Within r2SCAN meta-GGA, BaCuCrSe3 (space group Cmcm) is found to have a mean atomic volume of 22.8 Å³ per atom.